DFT results

When F at an interstitial site in wurtzite SZn is calculated with the study of a defect (r2SCAN, against HSE06's band edges), the ΔHf of the defect at EF = E_VBM + Eg/2 in its most favorable growth limit is 0.89 eV and the interstitial formation energy at mid-gap (elemental reference) is -2.02 eV.